Computed values

gamma-ZrNiH₃; r2SCAN meta-GGA; unit cell volume (Z = 4): 157.4 Å³
Ti2GaSn3 (space group Pm); r2SCAN meta-GGA; unit cell volume: 118.7 Å³; number of atoms in the cell: 6
mercury zinc sulfide (HgZn₃S₄) (space group Pm, no. 6); r2SCAN meta-GGA; unit cell volume: 168.3 Å³; number of formula units Z: 1
CdZnSe2 (space group P-4m2); DFT-LDA; unit cell volume: 96.49 Å³; number of formula units Z: 1